Calculations on the (210) cubic barium stannate surface (terminated by half a plane of BaO, with SnO2 beneath, from the bulk band edges) with hybrid DFT (HSE06) yield a CBM depth below vacuum of 3.40 eV. In experiments on BaSnO3 (Pm-3m), the surface electron affinity is 3.91 eV.
With r2SCAN+D4, we obtain for CsNa2CuS2 in I4/mmm an ε∞ (isotropic average) of 3.517, a n∞ (orientational average) of 1.875 and a signed birefringence (nε − nω) of 0.145.